DFT results

Formula	Space group	Functional	Remark	Result
AlC4GeTa6	P-6m2	DFT (PBEsol)	-	unit-cell volume (12 atoms) 156.0 Å³
FeMn4Ni4	I4/mmm	DFT (PBEsol)	not the ground state; doubtful	unit-cell volume (18 atoms) 183.9 Å³
CrMgO4Rh	Imma	r²SCAN+U	-	unit-cell volume (28 atoms) 300.7 Å³; volume per atom 10.74 Å³
SSn2Te2	R-3m	rev-vdW-DF2	-	unit-cell volume (hexagonal axes, Z = 3) 429.4 Å³
cadmium telluromolybdate	P-42_1m	hybrid DFT (HSE06)	-	unit-cell volume (Z = 2) 261.5 Å³
Br6Rb2Zr	Fm-3m	DFT (r2SCAN)	-	unit-cell volume (Z = 4) 1247 Å³
Cu2Zn3	R-3m	MS-B86bl	-	unit-cell volume (hexagonal axes, Z = 3) 192.2 Å³
GaNaTe2	I-42d	r²SCAN+rVV10	-	unit-cell volume 526.2 Å³; number of formula units Z 4
Ag3Cl6I2Re	C2/m	r²SCAN+rVV10	-	unit-cell volume 615.6 Å³; number of formula units Z 2; volume per atom 25.65 Å³
MoPd2	I4/mmm	r²SCAN+SOC	-	unit-cell volume 89.58 Å³; number of formula units Z 2; volume per atom 14.93 Å³
NO2SrTa	P4mm	DFT (r2SCAN)	-	unit-cell volume (Z = 1) 67.72 Å³
B1 hafnium(III) nitride	-	DFT (PBE)	-	unit-cell volume 93.25 Å³; number of formula units Z 4
As4Mn5Na2	I-42m	r²SCAN+rVV10	-	unit-cell volume 469.3 Å³; number of formula units Z 2
CN4Ti5	R-3m	GFN1-xTB (tight binding)	-	unit-cell volume (hexagonal axes, 30 atoms) 279.5 Å³; volume per atom 9.318 Å³
Mo3ReSe8	Imm2	rev-vdW-DF2	-	unit-cell volume 502.8 Å³; number of formula units Z 2; volume per atom 20.95 Å³
BaAg2Se2	P-3m1	vdW-DF2	-	unit-cell volume (5 atoms) 150.1 Å³; volume per atom 30.02 Å³
Mo2O4Zn	P-1	r²SCAN+U	-	unit-cell volume (14 atoms) 178.8 Å³; volume per atom 12.77 Å³
IrZr3	I-42m	DFT (r2SCAN)	-	unit-cell volume 665.3 Å³; number of formula units Z 8; volume per atom 20.79 Å³
PtB	P63/mmc	DFT (PBEsol)	-	unit-cell volume 43.36 Å³; number of formula units Z 2
AgGaNi2	P4/mmm	MACE-MPA-0 (machine-learned potential)	-	unit-cell volume 53.12 Å³; number of atoms in the cell 4
In2GaP3	P-3m1	DFT (PBEsol)	-	unit-cell volume 114.1 Å³; number of atoms in the cell 6
GeSiTi	C2/c	PET-OMat-S (machine-learned potential)	-	unit-cell volume (Z = 4) 181.9 Å³
potassium antimony hexafluoride	P4_2/mcm	DFT (PBEsol)	-	unit-cell volume (Z = 2) 270.2 Å³
hcp lutecium	-	DFT (r2SCAN)	-	unit-cell volume (2 atoms) 57.99 Å³
SnSi3C2Ge2	P3m1	rev-vdW-DF2	-	unit-cell volume 256.4 Å³; number of formula units Z 2
ClIZn	P3_1	r²SCAN+rVV10	-	unit-cell volume 279.5 Å³; number of atoms in the cell 9
Ni3In2	P-3m1	DFT (PBEsol)	-	unit-cell volume (Z = 1) 76.23 Å³
As2Cu2Zn	P2_1/c	r²SCAN+rVV10	-	unit-cell volume (20 atoms) 342.6 Å³
H3SiZr	Cmcm	PET-OMat-S (machine-learned potential)	-	unit-cell volume (20 atoms) 193.9 Å³
BaLaP2Pd2	C2/m	DFT (PBEsol)	-	unit-cell volume 263.2 Å³; number of formula units Z 2
Ta2NbWO6	Cm	DFT (PBEsol)	-	unit-cell volume 223.8 Å³; number of atoms in the cell 20
CNiY2Zn	P4/mmm	r²SCAN+rVV10	-	unit-cell volume (5 atoms) 89.86 Å³